Calculated properties

When YRuB2 (space group Pnma, no. 62) is calculated with r2SCAN, the calculated Eg is 0.00 eV. Measurements on YRuB2 (Pnma) find a band gap of 0 eV (LuRuB2 type, a metal, no gap). When BiRhS2 (space group P3m1, no. 156) is calculated with HSE06, the calculated Eg is 0.00 eV. We ran r2SCAN on Mg2HgO3 (space group R-3m, no. 166) and found that its calculated Eg is 2.13 eV. When half-Heusler titanium cobalt antimonide is calculated with GW (G0W0@r2SCAN), the calculated Eg is 1.32 eV. When Au2InGaSe2Te2 (space group C2, no. 5) is calculated with HSE06, the calculated Eg is 0.18 eV. When Li2SO4·H2O (space group P21) is calculated with HSEsol, the calculated Eg is 7.71 eV. When LaV2CoIr (space group Cmcm, no. 63) is calculated with BLYP, the calculated Eg is 0.00 eV. We ran HSE06 on AgMg4(AsO4)3 (space group I-42d, no. 122) and found that its calculated Eg is 3.93 eV.